Simulation summary

Q: What does r²SCAN give for Mg4Ni2Sn5 (No. 10)?
A: The computed SOC-corrected band gap is 0.00 eV.

Task: estimate the r²SCAN result for Hf4InGeN2 (No. 187).
Answer: computed SOC-corrected band gap 0.00 eV

Q: What does r²SCAN give for TlPb2OsO6 (No. 14)?
A: The computed SOC-corrected band gap is 0.00 eV.

Q: What does HSE give for a randomly substituted solid solution of La0.073In0.927P (No. 216)?
A: The computed SOC-corrected band gap is 1.43 eV and the computed band gap bowing parameter is 2.45 eV.

Q: What does r²SCAN give for La2Au4Zn3Al (No. 115)?
A: The computed SOC-corrected band gap is 0.00 eV.

Task: estimate the HSE result for a randomly substituted solid solution of Ba0.255Pb0.745S (No. 225).
Answer: computed SOC-corrected band gap 1.47 eV and computed band gap bowing parameter 3.35 eV

Task: estimate the r²SCAN result for YNiCuSn2 (No. 119).
Answer: computed SOC-corrected band gap 0.00 eV

Q: What does HSE give for Au2AgSb (No. 123)?
A: The computed SOC-corrected band gap is 0.00 eV.

Task: estimate the r2SCAN+rVV10 result for Ce2PI2 (No. 164).
Answer: computed SOC-corrected band gap 0.00 eV

Task: estimate the r2SCAN+rVV10 result for Ni2SnSe3 (No. 166).
Answer: computed SOC-corrected band gap 0.00 eV

Task: estimate the HSE result for AgSc15O16(SeO3)8 (No. 1).
Answer: computed SOC-corrected band gap 2.57 eV

Q: What does r²SCAN give for TaPdPtCu (No. 119)?
A: The computed SOC-corrected band gap is 0.00 eV.

Q: What does r2SCAN+rVV10 give for Y3Te2 (No. 166)?
A: The computed SOC-corrected band gap is 0.00 eV.

Task: estimate the HSE result for Pt2GaSe3 (No. 164).
Answer: computed SOC-corrected band gap 0.00 eV

Q: What does r2SCAN+rVV10 give for InCrTe2 (No. 166)?
A: The computed SOC-corrected band gap is 0.00 eV.

Q: What does HSE give for a randomly substituted solid solution of SrZr0.75Hf0.25O3 (No. 140) (remark: The cell didn't keep the structure that is given, since the atoms of one kind of site moved 0.36 Å together, so its values are those of a distorted form)?
A: The computed SOC-corrected band gap is 5.30 eV and the computed direct gap Eg^dir is 5.60 eV.

Task: estimate the HSE result for TaSbS4 (No. 10).
Answer: computed SOC-corrected band gap 0.00 eV

Q: What does HSE give for Ba2PtBi2 (C2/m)?
A: The computed SOC-corrected band gap is 0.00 eV.

Q: What does r²SCAN give for Hf3Zr3MnSn2 (P-62m)?
A: The computed SOC-corrected band gap is 0.00 eV.

Q: What does r²SCAN give for Rb3TlCd2F9 (No. 164)?
A: The computed SOC-corrected band gap is 0.00 eV.

Q: What does r²SCAN give for WNi12Sn3 (No. 123)?
A: The computed SOC-corrected band gap is 0.00 eV.

Task: estimate the r²SCAN result for RuIr4 (No. 87).
Answer: computed SOC-corrected band gap 0.00 eV

Q: What does r2SCAN's bands with HSE06's correction to the gap (with spin-orbit coupling) give for zinc-blende BSb (temperature: 300, carriers: electrons, doping: 19)?
A: The computed SOC-corrected band gap is 1.13 eV.

Task: estimate the r²SCAN result for Sc6Co2Sn (No. 71).
Answer: computed SOC-corrected band gap 0.00 eV